We ran r2SCAN meta-GGA on Nb3B2 in P4/mbm (for T = 600 K) and found that its frequency ω at which the normalized cumulative κL reaches 50% is 168 cm⁻¹ and its frequency ω at which the normalized cumulative κL reaches 90% is 210 cm⁻¹.
We ran SevenNet-l3i5 (machine-learned potential) on BaPtCd3 in I4mm (at the lattice parameters of BaPtIn3) and found that its lowest zone-center optical phonon frequency (negative if imaginary) is 36.10 cm⁻¹.
When the (010) facet of NbVC in C2/m (film thickness 4.5 Å) is calculated with r2SCAN meta-GGA, the mean density of states in a window of roughly ±0.2 eV centred on EF is 0.670 states/eV per atom.
We ran MACE-MPA-0 (machine-learned potential) on La2ZrTiSiGe in P222_1 ((1+1) SL) and found that its E_form is -0.62 eV per atom.
We ran r2SCAN meta-GGA on B2 MnPd in Pm-3m (+1.2% biaxial strain in the (001) plane) (remark: not the ground state) and found that its lowest zone-center optical phonon frequency (negative if imaginary) is 201.3 cm⁻¹.
When V_Na in NaBa4Sb3O12 in Im-3m is calculated with HSE06 hybrid DFT (remark: further charges may be stable), the ε(+/0) − Ev is 0.07 eV, the Ec − ε(+/0) is 3.51 eV, the ε(0/-) − Ev is 0.43 eV and the Ec − ε(0/-) is 3.15 eV.
We ran r2SCAN meta-GGA on AuIn4Sb in R-3m and found that its mean density of states in a window of roughly ±0.4 eV centred on EF is 0.398 states/eV per atom.
When MgPd2Zn3 in P6/mmm is calculated with HISS, the mean density of states in a window of roughly ±0.2 eV centred on EF is 0.297 states/eV per atom.